First-principles data

r²SCAN predicts that NpCuPO (P4/nmm) has an elastic shear modulus of 69 GPa.
PBEsol gives tetragonal CaCuRuGe2 (I-4m2, tetragonal) a softest optical mode frequency at q = 0 (negative if unstable) of 120.3 1/cm, a ρ_ph(300 K) in the ab plane of 28.61 μΩ·cm, a phonon-limited resistivity along the c axis at 300 K of 39.97 μΩ·cm, an electron-phonon coupling parameter of 0.398 and an electron mean free path at 300 K of 4.695 nm.
r²SCAN gives rhombohedral ordered CaSe0.5S0.5 (R-3m, rhombohedral) an average atomic basin volume of calcium from Bader analysis of 13.6 Å³, an average atomic basin volume of selenium from Bader analysis of 37.1 Å³ and an average atomic basin volume of sulfur from Bader analysis of 34.0 Å³.
r²SCAN gives triclinic BaPd(IO3)4 (P1, triclinic) (remark: signs depend on the cell's orientation) a piezoelectric stress coefficient e11 of -0.32 C/m², a piezoelectric stress coefficient e12 of -0.44 C/m², a piezoelectric stress coefficient e13 of -0.55 C/m², a piezoelectric stress coefficient e14 of 0.07 C/m², a piezoelectric stress coefficient e15 of 0.14 C/m² and a piezoelectric stress coefficient e16 of -0.01 C/m².
LDA gives rhombohedral BaCaCuGe (R3m, rhombohedral) (remark: doubtful: it includes the strain energy of another functional's geometry) a formation energy per atom of -0.36 eV atom⁻¹.
r²SCAN predicts that orthorhombic V3Ir5 (Cmmm, orthorhombic) has a net magnetization of 0.00 μB per atom.
PBEsol gives tetragonal CuAlSnSe4 (I-4, tetragonal) (+2% (001) biaxial strain, out-of-plane dimension fixed) a softest optical mode frequency at q = 0 (negative if unstable) of 63.76 1/cm.
r²SCAN gives tetragonal CoNi2Pt9 (P4/mmm, tetragonal) a formation energy per atom of -0.10 eV atom⁻¹.
GW (G0W0@r2SCAN) gives stannite CuZn2InS4 (I-42m) a quasiparticle residue at the top of the valence band of 0.71 and a QP renormalization factor Z_CBM of 0.80.
r2SCAN+U predicts that RbBa2PuO6 (P21/c) has a Pu-projected spin moment magnitude from a calculation with spin-orbit coupling of 1.14 μ_B and a net spin magnetic moment including spin–orbit interaction of 0.97 μB per formula unit.
r²SCAN gives orthorhombic ordered Ba0.5Sr1.5Ca2Bi2S (Amm2, orthorhombic) an atomic volume of 34.7 Å^3/atom.
r2SCAN+U gives tetragonal NiTiTeO6 (P42nm, tetragonal) a calculated density of 5.67 g/cc and an E_compound − E_competing phases of -28 meV per atom.
r²SCAN gives migration of the Mo interstitial in 3C-silicon carbide (net charge 0) (remark: this method missed its lab check) an activation energy for 3D migration of 2.35 eV.
r2SCAN+rVV10 predicts that trigonal TaNb2Te4Se2 (P3m1, trigonal) has a PDOS(E_F) of tantalum 5d orbitals per eV per atom of Ta of 1.28, a PDOS(E_F) of niobium 4d orbitals per eV per atom of Nb of 0.53, a PDOS(E_F) of tellurium 5s orbitals per eV per atom of Te of 0.005, a PDOS(E_F) of tellurium 5p orbitals per eV per atom of Te of 0.11 and a PDOS(E_F) of selenium 4p orbitals per eV per atom of Se of 0.12.
r²SCAN predicts that tetragonal Y2Sc2Ge2N (I4/mmm, tetragonal) has a m(Y) of 0.09 μ_B and a m(Sc) of 0.07 μ_B.
r²SCAN gives orthorhombic VNi2 (Cmcm, orthorhombic) a stiffness matrix element C44 of 127 GPa, a stiffness matrix element C55 of 141 GPa and a stiffness matrix element C66 of 125 GPa.
r2SCAN+rVV10 shifted to the HSE06 gap predicts that orthorhombic ordered AgTe0.5S1.5 (Cmc21, orthorhombic) has a RI at 589 nm (along a) of 3.13, a refractive index at 589 nm for light polarized along b of 2.76 and a refractive index along the c axis at 589 nm of 2.95.
r²SCAN gives the 151Eu Mössbauer parameters of monoclinic CaEu2Cu2O6 (C2/c, monoclinic) an isomer shift at Eu nuclei (EuF3 standard) of -0.4 mm/s.
r2SCAN with HSE06's shift gives amorphous Si60Y29Al11 oxide (remark: a learned potential made the glass) a calculated Tauc bandgap E_g of 6.415 eV and a refractive index at 633 nm of 1.676.
r2SCAN+rVV10 with HSE06 band edges predicts that Cs2SnCl6 (100) with a Zr3GeO8 (001) overlayer has a valence band offset of Zr3GeO8 with respect to Cs2SnCl6 of -0.57 eV and a conduction band offset of Zr3GeO8 with respect to Cs2SnCl6 of 1.23 eV.
r²SCAN gives tetragonal Y5Co2Bi (I4/mcm, tetragonal) a net magnetization of 0.00 μB per atom.
r2SCAN+U predicts that monoclinic TiBO3 (titanium borate) (C2/c, monoclinic) has a hole effective mass perpendicular to the bc plane of 3.0 mₑ, an effective mass of holes in the c direction of 5.9 mₑ and a hole eff. mass (b direction) of 6.3 mₑ.
HSE06+D3 predicts that monoclinic InSe (indium monoselenide) (C2/m, monoclinic) (uniaxial strain ∥ [001]: -4.5%) has a softest optical mode frequency at q = 0 (negative if unstable) of 64.08 1/cm.
r2SCAN+rVV10 predicts that amorphous In89Hf11 oxide (remark: a learned potential made the glass) has a minimum thermal conductivity at 300 K (Cahill-Pohl model) of 0.85 W/mK, a high-temperature limit of the Cahill-Pohl minimum thermal conductivity of 0.94 W/mK, a P-wave velocity V_P of 4.69 km/s and a shear wave speed of 2.40 km/s.